Computed values

B1WC gives Br6 K2 La1 Rb1 (space group R3, #146) a volume of the unit cell (hexagonal axes, 30 atoms) of 1235 Å³.

r2SCAN+D3(BJ) gives Al2CdZnCl8 (space group P1) a unit-cell volume of 314.0 Å³ and a number of atoms in the cell of 12.

r2SCAN+SOC predicts that Cd5Ir6Al (space group Immm) has a unit-cell volume (Z = 2) of 385.9 Å³.

PET-OMAD-S+D3(BJ) (machine-learned potential) predicts that monoclinic ordered In<sub>0.5</sub>Ga<sub>0.5</sub>S<sub>0.375</sub>Se<sub>0.625</sub> (space group Pm) has a cell volume V (16 atoms) of 387.4 Å³.

vdW-DF gives hexagonal Al<sub>2</sub>SeS (space group P-6m2) a volume of the unit cell of 205.2 Å³, a number of formula units Z of 2 and a volume per atom of 25.65 Å³.

PET-OMat-S (machine-learned potential) predicts that trigonal YScN<sub>2</sub> (space group P-3m1) has a unit cell volume of 157.3 Å³ and a number of formula units Z of 3.

r2SCAN gives cubic TiTcRuSb (space group F-43m) a unit cell volume of 246.1 Å³ and a number of atoms in the cell of 16.

r2SCAN+SOC gives cubic MgScPtAu (space group F-43m) a volume of the conventional unit cell (16 atoms) of 278.5 Å³ and a volume per atom of 17.41 Å³.

LDA gives Sr2CuO4 (space group I4/mmm) a unit-cell volume (Z = 2) of 172.6 Å³.

revPBE+D3 predicts that szomolnokite (FeSO4·H2O) (space group C2/c) (remark: D3 may have made this false) has a volume of the unit cell of 367.2 Å³ and a number of formula units Z of 4.

PBEsol predicts that RbSb (space group P212121) has a volume of the unit cell of 669.3 Å³, a number of formula units Z of 8 and a volume per atom of 41.83 Å³.

MACE-MPA-0 (machine-learned potential) gives rhombohedral Co<sub>2</sub>Cu<sub>3</sub> (space group R-3m) a unit-cell volume (hexagonal axes, Z = 3) of 172.5 Å³ and a volume per atom of 11.50 Å³.

optB88-vdW gives AlLiSe2 (space group I4/mcm) a unit-cell volume (Z = 4) of 349.5 Å³.

r2SCAN gives Ta2W3C2N3 (space group P3m1) a volume of the unit cell (10 atoms) of 105.5 Å³.

rev-vdW-DF2 gives rhombohedral SnCd<sub>4</sub>STe<sub>4</sub> (space group R3m) a cell volume V (hexagonal axes) of 817.0 Å³ and a number of atoms in the cell of 30.

PET-OMat-S (machine-learned potential) gives TaP (space group P-6m2) a unit cell volume (2 atoms) of 31.88 Å³ and a volume per atom of 15.94 Å³.